Simulation summary

Calculations on a Ta$_3$W(111) slab (No. 65) (Ta termination above Ta and Ta) with r²SCAN yield a WF of 4.31 eV. With HSEsol, we obtain for AlYPd$_2$ (No. 123) (constrained to the MgYPd$_2$ lattice) a theoretical electronic band gap of 0.00 eV. With r²SCAN, we obtain for Ta$_3$Ir$_2$PdGaAlIn (No. 6) (under uniaxial strain of -0.75% in the [001] direction) a density of electronic states g(E) within roughly 0.2 eV on either side of the Fermi level of 0.436 states/eV per atom, an E$_{strain}$ of 0.686 meV per atom and a σ (uniaxial, tension positive) of -1.698 GPa. Calculations on a single tin impurity atom in LiMg$_2$Ga (No. 225) with r²SCAN (remark: it replaces Ga; with a chemical potential of -0.6 eV for the replaced atom) yield a ΔH$_{sol}$ (elemental solute reference) of -0.48 eV.